DFT results

| Crystal | Space group | Case | Functional | Longest I–neighbour distance in the first coordination sphere [angstrom] | Relative volume variation [%] |
|---|---|---|---|---|---|
| ordered BBr₁.₅I₁.₅ | Pm, monoclinic | at p = 6 GPa | HSE06+D3 | 2.091 | -34.94 |